Calculated properties

## K4N2Br3 [No. 15]
r2SCAN+rVV10 shifted to the HSE06 gap results
calculated absorption edge offset above E_g: 0.03 eV
threshold energy for direct absorption of 10 per micrometer: 6.52 eV
direct absorption coefficient at 589 nm: 0.24 per μm
limiting efficiency of a 0.5-micrometre-thick solar cell based on the direct absorption spectrum: 4.5 %

## Sr2CuAu4Si3 [No. 115]
DFT-r2SCAN results
V_zz(Sr): -0.82 ×10²¹ V/m²
η_Q(Sr): 0.40
magnitude of C_Q(Sr): 6.07 MHz
highest Sr NQR frequency: 0.998 MHz
V_zz(Cu): 3.47 ×10²¹ V/m²
η_Q(Cu): 0.00

## CsRb2MoCl6 [No. 59]
r2SCAN+U+rVV10 results
Mo–Cl nearest-neighbor distance: 2.46 Å
Rb–Cl nearest-neighbor distance: 3.21 Å
Cs–Cl nearest-neighbor distance: 3.32 Å

## K3NaW2O8 [No. 15]
DFT-r2SCAN results
bulk modulus −V(∂P/∂V): 29.0 GPa

## SrPtGe2 [No. 166]
DFT-r2SCAN results
volume: 21.8 Å3/atom

## BaCrS2(101) [No. 129], terminated by Ba over S
DFT-r2SCAN results
outward relaxation of surface Ba atoms relative to the slab center: -0.51 Å

## Y2N [No. 164]
r2SCAN+rVV10 results
net magnetic moment μ: 0.00 μ_B/atom

## Y4Rh3Ag [P4/mmm]
DFT-r2SCAN results
energy width ΔE of the hyperbolic window: 0.00 eV
interband ε_2 averaged over 800–2500 nm: 31